trigonal NbZrSTe$_{3}$ in P3m1; rVV10; unit-cell volume 163.8 Å³; number of formula units Z 1
tetragonal ordered Hf$_{0.5}$Ti$_{1.5}$MoPt in I4mm; r2SCAN meta-GGA; cell volume 259.8 Å³; number of atoms in the cell 16; volume per atom 16.24 Å³